First-principles data

Q: What does PET-OMat-S (machine-learned potential) give for LiMg2 (P-62m)?
A: The cell volume is 129.1 Å³, the number of formula units Z is 2 and the volume per atom is 21.52 Å³.

Task: estimate the PET-OMat-S (machine-learned potential) result for LaPtGaN (P4/nmm).
Answer: cell volume (Z = 2) 143.5 Å³ and volume per atom 17.94 Å³

Task: estimate the r²SCAN+rVV10 result for CaLa3CI3 (P-31m).
Answer: cell volume (16 atoms) 502.9 Å³

Q: What does r²SCAN give for Y4N2Br3Cl3 (Cm)?
A: The cell volume is 598.8 Å³ and the number of formula units Z is 2.

Task: estimate the r²SCAN result for AgSc2CSn (P4/mmm).
Answer: cell volume (5 atoms) 90.34 Å³

Q: What does r²SCAN give for LuPaO4 (P4/mmm)?
A: The cell volume (6 atoms) is 75.18 Å³.

Task: estimate the MACE-MPA-0 (machine-learned potential) result for CaPbZrTiO6 (Pm) (remark: doubtful: it relaxed to a cell whose proportions differ from the given one's by over 8%).
Answer: cell volume (10 atoms) 146.8 Å³ and volume per atom 14.68 Å³

Task: estimate the r²SCAN result for Ru5Rh3 (Amm2).
Answer: cell volume (16 atoms) 217.0 Å³ and volume per atom 13.56 Å³

Task: estimate the r²SCAN result for Sc2Ni4Ga3 (R-3m).
Answer: cell volume (hexagonal axes, 27 atoms) 384.2 Å³ and volume per atom 14.23 Å³

Q: What does GGA-PBEsol give for Ti5Mg3 (Cmmm)?
A: The cell volume is 287.3 Å³, the number of formula units Z is 2 and the volume per atom is 17.96 Å³.

Task: estimate the r²SCAN+rVV10 result for MgHgZn2Te4 (I-4).
Answer: cell volume 494.7 Å³ and number of formula units Z 2

Q: What does GGA-PBE give for TaWCSi (R3m)?
A: The cell volume (hexagonal axes) is 164.1 Å³ and the number of formula units Z is 3.

Task: estimate the vdW-DF2 result for KZn4(BO3)3 (P2/c).
Answer: cell volume 459.7 Å³ and number of formula units Z 2

Q: What does MACE-MPA-0 (machine-learned potential) give for Pt6NiPdSi8 (Pm)?
A: The cell volume (16 atoms) is 236.7 Å³.

Task: estimate the SevenNet-l3i5 (machine-learned potential) result for LaY2Co4Pb2 (C2/m).
Answer: cell volume (18 atoms) 373.0 Å³ and volume per atom 20.72 Å³

Task: estimate the r²SCAN result for LaIr2Al3 (Cmcm).
Answer: cell volume 443.0 Å³ and number of formula units Z 4

Task: estimate the r²SCAN result for Ca3IrIn3Sn2 (P-62m).
Answer: cell volume 225.4 Å³ and number of formula units Z 1

Task: estimate the r²SCAN+rVV10 result for CuPt-ordered InSb0.5As0.5.
Answer: cell volume (hexagonal axes, 12 atoms) 376.3 Å³ and volume per atom 31.36 Å³

Q: What does PET-OMat-S (machine-learned potential) give for Rh4Al3GaGe2 (Cm)?
A: The cell volume is 315.6 Å³, the number of atoms in the cell is 20 and the volume per atom is 15.78 Å³.

Task: estimate the DFT-LDA result for Ti2Si (P63/mmc).
Answer: cell volume (6 atoms) 85.82 Å³

Task: estimate the GGA-PBE result for rhombohedral bismuth iron oxide (R3c) (remark: not the ground state).
Answer: cell volume (hexagonal axes) 376.1 Å³ and number of atoms in the cell 30

Task: estimate the r²SCAN result for Cu3ScO6 (C2/m).
Answer: cell volume 236.0 Å³ and number of formula units Z 2

Task: estimate the DFT-LDA result for Cs2TlVSe4 (I-42m).
Answer: cell volume (Z = 2) 511.0 Å³ and volume per atom 31.94 Å³

Q: What does SevenNet-l3i5 (machine-learned potential) give for MgO (R-3m)?
A: The cell volume (hexagonal axes, 48 atoms) is 465.8 Å³.

Task: estimate the DFT-LDA result for Rb2LaBiS4 (P2/m).
Answer: cell volume (Z = 1) 224.9 Å³

Task: estimate the DFT-LDA result for CsY2TlTe4 (P-6m2).
Answer: cell volume (8 atoms) 274.6 Å³

Q: What does r²SCAN give for Ti4C3N (R-3m)?
A: The cell volume (hexagonal axes) is 239.0 Å³ and the number of formula units Z is 3.

Q: What does r²SCAN give for Sr2Au (Cmc21)?
A: The cell volume (12 atoms) is 449.5 Å³ and the volume per atom is 37.46 Å³.

Task: estimate the r²SCAN result for NbNiSi3 (Cmmm).
Answer: cell volume 284.7 Å³ and number of formula units Z 4

Task: estimate the MACE-MPA-0 (machine-learned potential) result for VTiSi2C4 (P3m1).
Answer: cell volume 91.48 Å³ and number of atoms in the cell 8

Q: What does r²SCAN give for MoGaGe (Pnma)?
A: The cell volume is 190.9 Å³ and the number of atoms in the cell is 12.

Task: estimate the r²SCAN result for Sc5Si2Te2 (Cmce).
Answer: cell volume 771.8 Å³ and number of atoms in the cell 36